First-principles data

* Cu2AcLa3O8 in P4mm: r2SCAN+U abs(m_spin) on Cu (SOC) 0.55 μB
* EuK6I8 in Fm-3m: r2SCAN+rVV10 abs(m_spin) on Eu (SOC) 6.92 μB, total m_s (with SOC) 6.98 μB per formula unit
* ScCe2I6 in C2/m: r2SCAN+rVV10 abs(m_spin) on Ce (SOC) 1.49 μB, abs(m_spin) on Sc (SOC) 0.61 μB, total m_s (with SOC) 4.98 μB per formula unit
* Yb2BaLi4As4 in Immm: r²SCAN abs(m_spin) on Yb (SOC) 0.11 μB, total m_s (with SOC) 0.21 μB per formula unit
* VNp3K4S8 in R-3m: r2SCAN+rVV10 abs(m_spin) on Np (SOC) 3.29 μB, abs(m_spin) on V (SOC) 2.47 μB, total m_s (with SOC) 13.61 μB per formula unit
* Tl2GaVCl6 in P-1: r2SCAN+U+rVV10 abs(m_spin) on V (SOC) 1.76 μB
* Pa2BaSe5 in I4/mcm: r2SCAN+rVV10 abs(m_spin) on Pa (SOC) 0.75 μB, total m_s (with SOC) 1.85 μB per formula unit